Q: What does DFT (PBEsol) give for barium zincate (BaZnO2) (#152)?
A: The unit cell volume is 197.4 Å³ and the number of formula units Z is 3.